Computed values

TiIr2Al (I4/mmm)
functional: DFT (LDA)
lowest zone-center optical phonon frequency (negative if imaginary): 131.1 cm⁻¹

Rb2CdF2I2 (I4/mmm, #139), ε_biax = -0.5% in the (001) plane
functional: DFT-PBEsol
volume: 28 Å3/atom

amorphous Mo59Ta29Ni12
functional: DFT (r2SCAN)
remark: a learned potential made the glass; some cells are partly ordered; this method failed its lab check
thermal conductivity at 100 K: 2.54 W/mK
thermal conductivity at 150 K: 3.65 W/mK
thermal conductivity at 200 K: 4.72 W/mK
thermal conductivity at 250 K: 5.76 W/mK
thermal conductivity at 400 K: 8.89 W/mK
thermal conductivity at 500 K: 11.0 W/mK

Co3MnTe4 (P-43m)
functional: DFT (r2SCAN)
B/G: 1.49
speed of longitudinal sound waves: 2.93 km s⁻¹
transverse speed of sound: 1.74 km s⁻¹
mean acoustic wave velocity: 1.93 km s⁻¹
Debye temperature (Θ_D): 193 K
κ_L,min: 0.40 W/mK

CaRu2Ge2 (I4/mmm)
functional: DFT (r2SCAN)
r.m.s. amplitude of thermal vibration of Ca along the c-axis at T = 298 K: 0.096 Å
u_rms of Ca perpendicular to c at 298 K: 0.098 Å
r.m.s. amplitude of thermal vibration of Ru along the c-axis at T = 298 K: 0.073 Å
u_rms of Ru perpendicular to c at 298 K: 0.064 Å
r.m.s. amplitude of thermal vibration of Ge along the c-axis at T = 298 K: 0.079 Å
u_rms of Ge perpendicular to c at 298 K: 0.068 Å

Ba2Zr7O16 (R-3), Mn on Zr's site, site 3a at 0 0 0
functional: r2SCAN with HSE06 band edges
300 K emission peak width (FWHM) for capture of a VBM hole by the -1 charge state: 0.71 eV

BiScHf2O8 (P2, #3)
functional: DFT-PBEsol
volume: 12 Å3/atom

LaNiRhGaSb (P4/nmm)
functional: DFT (r2SCAN)
remark: metallic, and in good metals electrons carry most of the heat
B/G: 2.32
speed of longitudinal sound waves: 4.69 km s⁻¹
transverse speed of sound: 2.45 km s⁻¹
mean acoustic wave velocity: 2.74 km s⁻¹
Debye temperature (Θ_D): 305 K
κ_L,min: 0.74 W/mK

La6Ge2SbSe3 (C2/m, #12)
functional: r2SCAN+rVV10
abs(C_Q) for Sb: 31.2 MHz
highest NQR transition frequency for Sb: 8.78 MHz

NaAgHgSiTe4 (I-4, #82)
functional: DFT-PBEsol
E_form: -0.2 eV per atom

KAlF4 (potassium aluminum tetrafluoride) (P2_1/m, #11)
functional: DFT (r2SCAN)
pressure derivative of the band gap: 113 meV/GPa
calculated slope of E_g versus the natural logarithm of volume: -5.15 eV
calculated rate of change of the minimum vertical gap with the natural logarithm of volume: -5.16 eV
bulk modulus under hydrostatic loading: 45.7 GPa

Mg3ZrIr4 (P4/mmm)
functional: DFT (r2SCAN)
number of electrons in occupied 4d states per Zr atom: 3.1
Zr 4d-band center vs. E_F (occupied states): -3.02 eV
number of electrons in occupied 5d states per Ir atom: 8.4
Ir 5d-band center vs. E_F (occupied states): -2.33 eV

Li4Mg2Cd2BiSb3 (Fmm2, #42)
functional: DFT-PBEsol
remark: doubtful
mean clamped-ion dielectric constant: 12.80
long-wavelength refractive index n_∞ averaged over polarisation directions: 3.578

ZrPd7Sb2 (I4/mmm, #139)
functional: DFT (r2SCAN)
closest Pd–Sb contact distance: 2.69 Å
shortest Pd–Pd bond length: 2.82 Å
closest Zr–Pd contact distance: 2.82 Å

C (carbon) (Fd-3m, #227), C_i center
functional: hybrid DFT (HSE06)
remark: another spin is within 0.1 eV
total magnetization for charge state q = 0: 0 μ_B

Lu6Mn23 (Fm-3m, #225)
functional: DFT (r2SCAN)
volume: 17 Å3/atom

Mg3NiO4 (Pm-3m, #221)
functional: Boltzmann equation in r2SCAN
remark: without scattering by spins
anisotropy factor κ_lat(max)/κ_lat(min) at room temperature from the BTE with the r2SCAN meta-GGA: 1.00
lattice contribution to the thermal conductivity along the least conducting axis at room temperature, calculated by solving the BTE with the r²SCAN functional: 39.43 W/mK
avg. lattice thermal conductivity (LTC) at room temperature with the r2SCAN meta-GGA: 39.43 W/mK

ordered Rb1.5Na0.5ThS3 (C2/m, #12)
functional: hybrid DFT (HSE06)
calculated energy gap: 3.9 eV

Ra2LuPaO6 (Fm-3m, #225)
functional: DFT (r2SCAN)
density-of-states mass of conduction electrons: 36 m0
300 K effective density of conduction-band states N_C: 5.3e+21 cm⁻³
energy offset of the second conduction band from the first: 0.55 eV
hole eff. mass: 1.1 m0
hole density-of-states effective mass: 11 m0
effective density of states in the valence band at room temperature: 9e+20 cm⁻³

ordered Ba0.75Sr0.25Cu (P3m1, #156)
functional: r2SCAN+rVV10
electronic density of states at the Fermi level N(E_F): 0.52 per eV per atom

Cd31PoSe24S8 (Cm)
functional: HSEsol
volume: 27 Å3/atom

Ba3SrZn2W2O12 (R3m)
functional: DFT (r2SCAN)
energy above the ground-state hull: 6 meV/atom
atomisation energy per atom: 5.74 eV per atom
crystallographic density D_x: 7.49 g cm⁻³
formation energy per atom including spin-orbit coupling: -2.694 eV per atom

Nb2W2AlC3 (P6_3/mmc, #194)
functional: DFT (r2SCAN)
crystallographic density D_x: 10.27 g cm⁻³
decomposition energy ΔE_d (compound minus competing phases): 100 meV/atom
atomisation energy per atom: 7.22 eV per atom
D(E_F): 0.38 per eV per atom

Al5P2AsSb2 (Imm2), (100) surface, 8.2 Å film
functional: hybrid DFT (HSE06)
calculated lowest direct band-gap energy E_dir: 1.759 eV

SrCa2O3 (Fddd)
functional: DFT (r2SCAN)
bulk elastic modulus: 107 GPa

LaGaSe2 (Pm, #6), temp. 600 K
functional: r2SCAN+rVV10
lattice thermal conductivity κ_L: 1.8 W/mK
isotopically pure lattice thermal conductivity: 1.8 W/mK
κ_L at 100 nm grain size: 1.4 W/mK
lattice thermal diffusivity: 1.0 mm²/s
constant-volume heat capacity: 1.67 MJ/(m³ K)
C_v-weighted anharmonic phonon linewidth as % of frequency: 3.7

Ru6Zn5P (Immm, #71)
functional: DFT (r2SCAN)
average DOS within approximately ±0.4 eV of the Fermi level: 1.006 states/eV per atom

Rb2PdTeSe (Imm2, #44)
functional: PET-OMat-S (machine-learned potential)
lowest zone-center optical phonon frequency (negative if imaginary): 46.14 cm⁻¹

TlMnP3O9 (Pnma, #62)
functional: r2SCAN+U
remark: has imaginary modes; without LO-TO splitting
ω_max(Γ): 1356 cm⁻¹

TaMoReSe6 (Cm, #8), 2D sheet, thickness of 3 layers
functional: HSE06+D3
calculated energy gap: 1.3 eV

O3-NaScO2 (R-3m, #166), +6.75% [0001]/[1-100] shear strain
functional: TASK
median energy of optical excitations: 9.533 eV

orthorhombic calcium hafnate
functional: r2SCAN+U ΔSCF, scaled to measurement
estimated lowest 4f→5d absorption energy of Ce³⁺: 3.83 eV